Formula	Symmetry	Method	Remark	Result
AgBiO2	R-3m	r2SCAN	-	unit-cell volume (hexagonal axes) 220.4 Å³; number of atoms in the cell 12
delafossite PdCoO2	R-3m	SevenNet-0 (machine-learned potential)	-	cell volume (hexagonal axes, Z = 3) 142.6 Å³
Ti2NbSSe5	P3m1, no. 156	r²SCAN+rVV10	-	cell volume V 194.3 Å³; number of formula units Z 1; volume per atom 21.59 Å³
Ge3Si	P3m1, no. 156	r2SCAN	-	cell volume 88.13 Å³; number of formula units Z 1
Fe3Pb2O8	C2/m, no. 12	r2SCAN	-	volume of the unit cell (Z = 2) 321.6 Å³
Ru8CuSr7F48	P1, no. 1	r2SCAN	-	unit-cell volume 852.5 Å³; number of formula units Z 1; volume per atom 13.32 Å³
orthorhombic holmium orthocobaltite	-	PBE	-	unit cell volume 207.6 Å³; number of formula units Z 4; volume per atom 10.38 Å³
HgCu2GeTeS2Se	Cm, no. 8	PBEsol	-	cell volume (16 atoms) 356.2 Å³
Co4ZrMg	F-43m, no. 216	r2SCAN	-	unit-cell volume (24 atoms) 324.0 Å³; volume per atom 13.50 Å³
SrCuP	P-6m2	HSE06	-	unit cell volume 62.99 Å³; number of atoms in the cell 3
Sr2SbH	P4/nmm, no. 129	r²SCAN+rVV10	-	cell volume (Z = 2) 214.6 Å³
AgScTe2	P3m1, no. 156	PBEsol	-	unit cell volume 112.1 Å³; number of formula units Z 1; volume per atom 28.03 Å³
MgAgCd2Te4	Ama2	HSE06	-	unit cell volume (32 atoms) 1088 Å³; volume per atom 34.00 Å³
NiPt3O8	P-3m1	rev-vdW-DF2	-	volume of the unit cell 135.9 Å³; number of formula units Z 1; volume per atom 11.32 Å³
Al2Mg	I41/amd, no. 141	r2SCAN	-	unit cell volume (Z = 8) 428.2 Å³
CuMnO5P	C2/c, no. 15	r²SCANh	-	unit cell volume (32 atoms) 345.3 Å³
ordered PdTe0.25Se1.75	R3, no. 146	PBEsol	-	volume of the unit cell (hexagonal axes) 719.0 Å³; number of atoms in the cell 36
L12 Ir3Ta	Pm-3m, no. 221	r2SCAN	-	unit-cell volume (4 atoms) 59.20 Å³; volume per atom 14.80 Å³
Tc2Ba4Na2O11	Amm2, no. 38	r2SCAN	-	conventional cell volume 583.3 Å³; number of formula units Z 2
AlTl3Ca2	Cm, no. 8	r2SCAN	-	unit cell volume (Z = 2) 325.3 Å³
magnesium difluoride	Fd-3m, no. 227	r²SCAN+U	-	volume of the conventional unit cell (Z = 8) 635.8 Å³; volume per atom 26.49 Å³
calcium difluoride	Fm-3m, no. 225	r2SCAN	-	conventional cell volume (Z = 4) 160.9 Å³
Rb2AsCl5	I4mm	LDA	-	cell volume (16 atoms) 447.7 Å³
yttrium indate	Pnma, no. 62	r2SCAN	-	unit cell volume 258.6 Å³; number of atoms in the cell 20
zinc-blende gallium(III) antimonide	F-43m, no. 216	PBEsol	-	volume of the unit cell (8 atoms) 228.3 Å³
Nb2Si	I4/mcm, no. 140	r²SCAN-L	-	volume of the conventional unit cell (12 atoms) 195.7 Å³
Pb2Fe3	R-3m, no. 166	PET-OMat-S (machine-learned potential)	-	volume of the unit cell (hexagonal axes, Z = 6) 535.2 Å³
Hg4CuAs3	P-6m2, no. 187	PBEsol	-	unit cell volume 177.0 Å³; number of atoms in the cell 8
AlCdSbTe	R3m, no. 160	r2SCAN	-	volume of the unit cell (hexagonal axes, 12 atoms) 384.0 Å³; volume per atom 32.00 Å³
Ru2YP2	I4/mmm, no. 139	r2SCAN	-	unit-cell volume 155.5 Å³; number of atoms in the cell 10
Fe8Si	I4/mmm, no. 139	r2SCAN	doubtful: it relaxed to a cell whose proportions differ from the given one's by over 8%	unit cell volume 211.8 Å³; number of formula units Z 2
rock-salt PbSe	Fm-3m	PBE	-	cell volume V (8 atoms) 239.3 Å³